r2SCAN+D3 gives amorphous Ge18Sb12Se70 (remark: a learned potential made the glass) a formation energy E_f of -0.154 eV atom⁻¹.